Computed values

formula	symmetry	case	functional	result
YV$_2$Al$_4$ (101) surface	I4/mmm, tetragonal	t$_{film}$ = 12.3 Å	PBEsol+DMFT	γ 32.676 mJ/(mol K²)
Cu8ZnAl2	P-1	-	r²SCAN	E above hull 18 meV per atom; E$_{coh}$ 3.77 eV per atom; electronic DOS g(E$_F$) 0.28 per eV per atom; Sommerfeld constant without mass enhancement 7.3 mJ/(mol K²); ρ$_{calc}$ 7.84 g/cm³
LuCuCoP$_2$	F222, orthorhombic	-	PBEsol+DMFT	γ 4.375 mJ/(mol K²)
La$_6$BiAs$_2$Te$_3$	C2/m, monoclinic	-	r2SCAN+rVV10	E above hull 13 meV per atom; E$_{coh}$ 5.25 eV per atom; electronic DOS g(E$_F$) 0.41 per eV per atom; Sommerfeld constant without mass enhancement 11.6 mJ/(mol K²); ρ$_{calc}$ 6.66 g/cm³; formation enthalpy with spin-orbit coupling -1.786 eV per atom